First-principles data

We ran PET-OMat-S (machine-learned potential) on the (110) facet of Ni4CuAl3 [#123] (film thickness 4.1 Å) and found that its surface energy is 1.61 J/m². We ran r²SCAN+rVV10 on the (100) facet of Cs2AgCl3 [#62] (top layer Cs, then Cl) and found that its surface energy is 0.30 J/m².